| Formula | Space group | System | Method | Remark | Result |
|---|---|---|---|---|---|
| monoclinic CuAlTeSe | Cc | V_Al defect, Δμ at the growth limit of lowest defect ΔH_f | r2SCAN with HSE06 band edges | further charges may be stable | formation energy in the -2 charge state with the Fermi level at the valence band maximum 3.19 eV; formation energy in the -3 charge state with the Fermi level at the valence band maximum 4.79 eV |
| orthorhombic Mg2GeSe4 | Pnma | Mn_Mg defect, 4a site (0, 0, 0), most favorable growth conditions for the defect | r2SCAN with HSE06 band edges | - | formation energy in the -1 charge state with the Fermi level at the valence band maximum 2.53 eV |
| tetragonal Hg4BeSe5 | I-4 | Br_Se defect, 2c site (0, 0.5, 0.25), most favorable growth conditions for this defect | r2SCAN+rVV10 with HSE06 band edges | - | formation energy in the +1 charge state with the Fermi level at the valence band maximum -0.49 eV; formation energy in the 0 charge state with the Fermi level at the valence band maximum 0.12 eV |
| rhombohedral LiNbO2 | R3m | V_Nb defect, Δμ at the growth limit of lowest defect ΔH_f | r2SCAN with HSE06 band edges | - | formation energy in the -3 charge state with the Fermi level at the valence band maximum 5.39 eV |
| θ-Al2O3 | C2/m | N_O defect, most favourable growth environment for this defect, position 4i, (x, y, z) = (0.5, 0, 0.76) | r2SCAN with HSE06 band edges | - | formation energy in the 0 charge state with the Fermi level at the valence band maximum 2.04 eV; formation energy in the -1 charge state with the Fermi level at the valence band maximum 5.48 eV |
| hexagonal LiMg4Os2H13 | P63/mmc | V_Mg defect, Wyckoff position 4e at (0, 0, 0.15), chemical potentials fixed by the host's decomposition products | r2SCAN with HSE06 band edges | further charges may be stable | formation energy in the +2 charge state with the Fermi level at the valence band maximum -0.63 eV; formation energy in the +1 charge state with the Fermi level at the valence band maximum 1.23 eV; formation energy in the 0 charge state with the Fermi level at the valence band maximum 2.56 eV; formation energy in the -2 charge state with the Fermi level at the valence band maximum 7.86 eV |
| MgHgSn2As4 | I-4 | Sn vacancy, site 2d at 0 0.5 0.75, in the growth that favours it most | r2SCAN+rVV10 with HSE06 band edges | - | formation energy in the +2 charge state with the Fermi level at the valence band maximum 1.52 eV; formation energy in the +1 charge state with the Fermi level at the valence band maximum 1.72 eV; formation energy in the 0 charge state with the Fermi level at the valence band maximum 1.62 eV; formation energy in the -1 charge state with the Fermi level at the valence band maximum 2.53 eV; formation energy in the -2 charge state with the Fermi level at the valence band maximum 3.38 eV |
| monoclinic Ca3Ga2N4 | C2/c | O_N defect, 8f position, fractional coordinates 0.16, 0.08, 0.57, synthesis conditions most favouring the defect | r2SCAN with HSE06 band edges | - | formation energy in the +1 charge state with the Fermi level at the valence band maximum -0.32 eV |
| monoclinic ordered SnTe0.5S1.5 | C2/m | V_Sn defect, most favourable growth environment for this defect, position 4i, (x, y, z) = (0.25, 0, 0.5) | r2SCAN+rVV10 with HSE06 band edges | - | formation energy in the -2 charge state with the Fermi level at the valence band maximum 4.25 eV |
| monoclinic Sr2Bi2O5 | P21/m | Cl_O defect, Wyckoff 4f, x = 0.19, y = 0.51, z = 0.93, most favourable chemical potentials for this defect | r2SCAN with HSE06 band edges | - | formation energy in the +1 charge state with the Fermi level at the valence band maximum -0.12 eV; formation energy in the 0 charge state with the Fermi level at the valence band maximum 2.50 eV; formation energy in the -1 charge state with the Fermi level at the valence band maximum 5.35 eV |
| monoclinic NaZnPO4 | P21/c | H_i defect, Δμ at the growth limit of lowest defect ΔH_f | r2SCAN with HSE06 band edges | - | formation energy in the +1 charge state with the Fermi level at the valence band maximum -1.70 eV; formation energy in the 0 charge state with the Fermi level at the valence band maximum 2.99 eV; formation energy in the -1 charge state with the Fermi level at the valence band maximum 6.46 eV |
| monoclinic Mg2TaN3 | C2/m | Al_Mg defect, Wyckoff 2d, x = 0, y = 0.5, z = 0.5, most favourable chemical potentials for this defect | r2SCAN with HSE06 band edges | - | formation energy in the +1 charge state with the Fermi level at the valence band maximum -1.04 eV; formation energy in the 0 charge state with the Fermi level at the valence band maximum 1.09 eV |